Formula, Symmetry, System, Method, Remark, Result
Mn2Ru2PtNi3, C2/m, -, PBEsol, -, formation energy per atom -0.02 eV per atom
ErPtSi, Pnma, -, r²SCAN, -, reflectivity (450 nm) 39 %; reflectivity (550 nm) 45 %; reflectivity (633 nm) 44 %; reflectivity (650 nm) 44 %
Ga3NBi2, P4/mmm, -, HSE06, -, lowest q = 0 optical phonon frequency ν_opt (minus sign if imaginary) -317.9 cm⁻¹
I41/amd Sn(110) on P63/mmc MoS2(0001), -, -, r2SCAN+rVV10 with HSE06 band edges, this method failed a lab check: a barrier's change between two metals on one substrate, n-SBH 0.63 eV; p-SBH 0.81 eV
sulvanite Cu3NbTe4, P-43m, -, r2SCAN+SOC, "The undoped crystal's own electrons and holes change the coefficient by 10 μV/K or more up to 10¹⁸ per cm³ at 900 K, and the second set's often at heavier doping and lower temperature too. Those values hang on the gap, and on giving electrons and holes the same relaxation time. r2SCAN usually makes a gap too narrow. HSE06 gives these bands a gap of 1.41 eV", intrinsic Seebeck coefficient at 600 K with DOS scattering 744 μV/K; intrinsic Seebeck coefficient at 900 K with DOS scattering 494 μV/K
TaNi2(110) grown on BaO2(001), -, -, r2SCAN+rVV10, -, minimum interfacial distance 1.77 Å; interface dipole Δ 0.21 eV
ordered In0.2Ga0.2Al0.6As, Imm2, -, PET-MAD-S 1.6 (machine-learned potential), -, lowest q = 0 optical phonon frequency ν_opt (minus sign if imaginary) 53.77 cm⁻¹
KAgF3, Pnma, -, r²SCAN, -, DOS effective mass m_d* of the conduction band 5.1 m₀; effective conduction band density of states (300 K) 2.9e+20 cm^-3; energy separation to the next conduction band of the same spin 0.00 eV; m_h* 1.4 m₀; valence band DOS mass 2.4 m₀; effective density of states in the valence band at room temperature 9.5e+19 cm^-3
RbCuCrTe2, I-4m2, -, MACE-MPA-0 (machine-learned potential), -, G_Hill 13.18 GPa; Young's modulus E in the Hill approximation 33.02 GPa; elastic modulus C11 52.11 GPa; elastic modulus C12 7.38 GPa; elastic modulus C13 13.57 GPa; elastic modulus C33 30.73 GPa
amorphous Zn38Sn37In25 oxide, -, -, r2SCAN with HSE06's shift, a learned potential made the glass, index of refraction (n) for 633 nm light 2.086
Zn5Te4Se, Imm2, -, r2SCAN+rVV10, -, compression modulus 55 GPa
GaSCl, Pmn2_1, at 300 K, r2SCAN+rVV10, -, frequency ω at which the normalized cumulative κ_L reaches 50% 60 cm⁻¹; frequency ω at which the normalized cumulative κ_L reaches 90% 152 cm⁻¹
ZrSSe, R3m, -, rev-vdW-DF2, -, formation energy per atom -1.37 eV per atom
Cm(IO3)3, P21/c, -, r²SCAN, -, maximum local spin magnetic moment μ_spin within a sphere 6.41 Bohr magnetons; energy by which the best altermagnetic configuration is favored over the best non-altermagnetic one -0.1 meV per magnetic atom
6H-ZnSe, P6_3mc, hole carriers, r2SCAN+SOC, -, Seebeck coefficient S at room temperature and doping concentration 1e+18 cm⁻³ 499 μV/K; Seebeck coefficient S at room temperature and doping concentration 1e+19 cm⁻³ 304 μV/K; Seebeck coefficient S at room temperature and doping concentration 1e+20 cm⁻³ 126 μV/K; Seebeck coefficient S at room temperature and doping concentration 1e+21 cm⁻³ 37 μV/K
K2PbNpS4, P2/m, -, r2SCAN+rVV10, -, m_h* (8° from a) 0.48 m₀; b-axis hole effective mass 1.2 m₀; m_h at 8° to the (001) plane normal 3.2 m₀
Li3TaO4, P2/c, -, Boltzmann equation in the hybrid HSE06, -, "κ_C/(κ_P + κ_C) at room temperature (phonon BTE, HSE06) 30.35 %; anisotropy factor κ_lat(max)/κ_lat(min) at room temperature from the BTE with the HSE06 hybrid functional 1.51; lattice thermal conductivity along the least conductive direction at room temperature (BTE, HSE06) 2.04 W/m·K; HSE06 average phonon linewidth-to-frequency ratio at room temperature 5.8 %; mean phonon thermal conductivity at room temperature from Boltzmann transport with the HSE06 hybrid functional 2.49 W/m·K"
Y4GaSnO, Cmcm, -, r²SCAN, -, Y–O nearest-neighbor distance 2.29 Å; Y–Ga nearest-neighbor distance 3.00 Å; Y–Sn nearest-neighbor distance 3.17 Å
Y3AsO6, Cmc2_1, -, r²SCAN, -, principal component of the electric field gradient at the arsenic site -24.3 ×10²¹ V/m²; asymmetry parameter of the electric field gradient at As 0.07; modulus of the arsenic nuclear quadrupole coupling e²Qq/h 182 MHz; maximum arsenic nuclear quadrupole resonance (NQR) frequency 91.3 MHz
Y3Co2Cu, P4/mmm, -, r²SCAN, -, log-log slope of magnetic moment versus volume 1.18; bulk modulus 74.1 GPa
Mg4Pd4Pt5, I4/m, -, r²SCAN, -, average interband ε₂ between 800 and 2500 nm 51
Hf2NbS3Te3, P3m1, -3% biaxial strain in the (0001) plane, r²SCAN, -, DOS near E_F (about ±0.2 eV) 0.465 states/eV per atom
TiTa3O6, R-3, at 600 K, r2SCAN+U, -, lattice thermal conductivity κ_L in the a direction 4.6 W/m·K; lattice contribution to the b-axis thermal conductivity 4.6 W/m·K; lattice part of the thermal conductivity along c 5.6 W/m·K
NaAgTiCl6, P312, -, r2SCAN+rVV10, -, Bader partial charge averaged over Na sites 0.89 e; Bader partial charge averaged over Ag sites 0.66 e; Bader partial charge averaged over Ti sites 2.11 e; Bader partial charge averaged over Cl sites -0.61 e